{"formula": "CaNiRhP2", "sg": "I-4m2, no. 119", "xc": "r²SCAN", "ρλ product along the least favorable axis [×10⁻¹⁶ Ω m²]": 26.3}
{"formula": "Cu3Al", "sg": "I4/mmm, no. 139", "xc": "r²SCAN", "ρλ product along the least favorable axis [×10⁻¹⁶ Ω m²]": 7.56}
{"formula": "MoPt2Ag", "sg": "P4/mmm, no. 123", "xc": "r²SCAN", "ρλ product along the least favorable axis [×10⁻¹⁶ Ω m²]": 10.5}
{"formula": "Ca2AgAu4Sn3", "sg": "P-4m2, no. 115", "xc": "r²SCAN", "ρλ product along the least favorable axis [×10⁻¹⁶ Ω m²]": 22.7}
{"formula": "Y4PtPS2", "sg": "P2/m, no. 10", "xc": "r²SCAN", "ρλ product along the least favorable axis [×10⁻¹⁶ Ω m²]": 33.0}
{"formula": "TaNb12Rh3", "sg": "Pmmm, no. 47", "xc": "r²SCAN", "ρλ product along the least favorable axis [×10⁻¹⁶ Ω m²]": 22.7}
{"formula": "Sc3Ni2Ru", "sg": "P4/mmm, no. 123", "xc": "r²SCAN", "ρλ product along the least favorable axis [×10⁻¹⁶ Ω m²]": 12.2}
{"formula": "RbPa3S6", "sg": "P21/m, no. 11", "xc": "r2SCAN+rVV10", "ρλ product along the least favorable axis [×10⁻¹⁶ Ω m²]": 379, "transport spin polarization P_t [%]": 100}
{"formula": "Zr4NiZn3", "sg": "P4/mmm, no. 123", "xc": "r²SCAN", "ρλ product along the least favorable axis [×10⁻¹⁶ Ω m²]": 102}
{"formula": "ZrRh2", "sg": "C2/m, no. 12", "xc": "r²SCAN", "ρλ product along the least favorable axis [×10⁻¹⁶ Ω m²]": 16.2}
{"formula": "Sr2Pd3Zn5", "sg": "Ibam", "xc": "r²SCAN", "ρλ product along the least favorable axis [×10⁻¹⁶ Ω m²]": 21.7}
{"formula": "MgRh3Al2", "sg": "P4/mmm, no. 123", "xc": "r²SCAN", "ρλ product along the least favorable axis [×10⁻¹⁶ Ω m²]": 20.9}
{"formula": "TlMn2O4", "sg": "C2/c, no. 15", "xc": "r2SCAN+U", "ρλ product along the least favorable axis [×10⁻¹⁶ Ω m²]": 185}
{"formula": "CaLaPd4Ge2", "sg": "P-6m2, no. 187", "xc": "r²SCAN", "ρλ product along the least favorable axis [×10⁻¹⁶ Ω m²]": 45.1}
{"formula": "La2Rh2In3", "sg": "C2/m, no. 12", "xc": "r²SCAN", "ρλ product along the least favorable axis [×10⁻¹⁶ Ω m²]": 25.4}
{"formula": "La2Ru2Al3", "sg": "C2/m, no. 12", "xc": "r²SCAN", "ρλ product along the least favorable axis [×10⁻¹⁶ Ω m²]": 28.7}
{"formula": "Y2PtAgAl4", "sg": "Amm2", "xc": "r²SCAN", "ρλ product along the least favorable axis [×10⁻¹⁶ Ω m²]": 50.1}
{"formula": "Mg6Ag5Al", "sg": "Immm, no. 71", "xc": "r²SCAN", "ρλ product along the least favorable axis [×10⁻¹⁶ Ω m²]": 13.5}
{"formula": "WPt3Zn2", "sg": "P4/mmm, no. 123", "xc": "r²SCAN", "ρλ product along the least favorable axis [×10⁻¹⁶ Ω m²]": 11.4}
{"formula": "In3Ga4Sn4", "sg": "Amm2, no. 38", "xc": "r²SCAN", "ρλ product along the least favorable axis [×10⁻¹⁶ Ω m²]": 15.7}
{"formula": "Co4PdPt5", "sg": "P4/mmm", "xc": "r²SCAN", "ρλ product along the least favorable axis [×10⁻¹⁶ Ω m²]": 16.0, "transport spin polarization P_t [%]": 37}
{"formula": "SrMg4Rh2", "sg": "P42/mnm, no. 136", "xc": "r²SCAN", "ρλ product along the least favorable axis [×10⁻¹⁶ Ω m²]": 18.0}
{"formula": "Ru4Ir5", "sg": "I4/mmm", "xc": "r²SCAN", "ρλ product along the least favorable axis [×10⁻¹⁶ Ω m²]": 5.82}
{"formula": "CaPtAuAl5", "sg": "Imm2, no. 44", "xc": "r²SCAN", "ρλ product along the least favorable axis [×10⁻¹⁶ Ω m²]": 18.5}
{"formula": "La3Cu2Al2", "sg": "Immm, no. 71", "xc": "r²SCAN", "ρλ product along the least favorable axis [×10⁻¹⁶ Ω m²]": 35.4}
{"formula": "VMn3Ir4", "sg": "Pmmm, no. 47", "xc": "r²SCAN", "ρλ product along the least favorable axis [×10⁻¹⁶ Ω m²]": 63.3}
{"formula": "Ba3SiF", "sg": "C2/m, no. 12", "xc": "r2SCAN+rVV10", "ρλ product along the least favorable axis [×10⁻¹⁶ Ω m²]": 149, "transport spin polarization P_t [%]": 33}
{"formula": "Sc8Ru2Pd", "sg": "Imm2, no. 44", "xc": "r²SCAN", "ρλ product along the least favorable axis [×10⁻¹⁶ Ω m²]": 50.7}
{"formula": "Mg2FeCo3", "sg": "R-3m, no. 166", "xc": "r²SCAN", "ρλ product along the least favorable axis [×10⁻¹⁶ Ω m²]": 9.68, "transport spin polarization P_t [%]": 63}
{"formula": "Ag5Se2F2", "sg": "C2/m, no. 12", "xc": "r²SCAN", "ρλ product along the least favorable axis [×10⁻¹⁶ Ω m²]": 291}
{"formula": "W2FeIr9", "sg": "P4/mmm, no. 123", "xc": "r²SCAN", "ρλ product along the least favorable axis [×10⁻¹⁶ Ω m²]": 21.3}
{"formula": "NiSbS", "sg": "Pmn21", "xc": "r²SCAN", "ρλ product along the least favorable axis [×10⁻¹⁶ Ω m²]": 24.7, "transport spin polarization P_t [%]": 18}